Calculated properties

formula & symmetry & functional & photon energy at which the direct absorption coefficient reaches 1 μm⁻¹ [eV] & calculated onset energy in excess of the band gap Eg [eV] & photon energy at which the direct absorption coefficient reaches 10 μm⁻¹ [eV] & direct absorption coefficient at 589 nm [per μm] & maximum theoretical PV efficiency for a 0.5-micrometer-thick absorber (direct absorption only) [%] \\
\hline
NaPb2PuCl8 & P2/m & r2SCAN+rVV10 shifted to the HSE06 gap & 5.15 & 1.72 & 5.96 & 0.00 & 0.1 \\
ZrRb4S4 & P4_2/nmc, no. 137 & r2SCAN+rVV10 shifted to the HSE06 gap & 4.34 & 0.19 & 4.45 & 0.00 & 0.0 \\
C8H21O4PS & P-1, no. 2 & r2SCAN+rVV10 shifted to the HSE06 gap & 7.95 & 0.82 & 8.92 & 0.00 & 0.0 \\
BaOHBr & P6_3mc, no. 186 & r2SCAN shifted to the HSE06 gap & 5.86 & 0.02 & 6.62 & 0.00 & 0.0 \\
CrVO4-type TiPO4 & - & r2SCAN+U shifted to the HSE06 gap & 3.52 & 0.34 & 5.15 & 0.00 & 0.8 \\
CaB2S4 & Pbcn, no. 60 & r2SCAN shifted to the HSE06 gap & 3.12 & 0.10 & 3.57 & 0.00 & 3.4 \\
RaTe2O6 & Cmcm, no. 63 & r2SCAN shifted to the HSE06 gap & 4.16 & 0.85 & 4.21 & 0.00 & 0.0 \\
NbNa3O4 & P2/c, no. 13 & r2SCAN shifted to the HSE06 gap & 5.62 & 0.07 & 5.80 & 0.00 & 0.0 \\
Zr3SiO8 & I-42m, no. 121 & r2SCAN shifted to the HSE06 gap & 5.88 & 0.22 & 6.08 & 0.00 & 0.0 \\
Pb3CaBr8 & R-3m, no. 166 & r2SCAN shifted to the HSE06 gap + SOC & 2.96 & 0.08 & 3.53 & 0.00 & 4.9 \\
FeCaSi4O10 & P4/ncc, no. 130 & r2SCAN+U shifted to the HSE06 gap & 5.14 & 0.83 & 6.57 & 0.00 & 0.0 \\
Al2In3F9 & R-3c, no. 167 & r2SCAN shifted to the HSE06 gap & 4.78 & 0.11 & 4.82 & 0.00 & 0.0 \\
Na2HgS2O8 & C2/c, no. 15 & r2SCAN shifted to the HSE06 gap & 4.94 & 0.69 & 5.51 & 0.00 & 0.0 \\
AuKF4 & I4/mcm, no. 140 & r2SCAN shifted to the HSE06 gap & 5.57 & 0.96 & 6.73 & 0.00 & 0.0 \\
C24H24B2O6 & P-1, no. 2 & r2SCAN+rVV10 shifted to the HSE06 gap & 3.92 & 0.00 & 3.92 & 0.00 & 0.1 \\
C12H25NO5 & P1, no. 1 & r2SCAN+rVV10 shifted to the HSE06 gap & 6.69 & 0.18 & 6.73 & 0.00 & 0.0 \\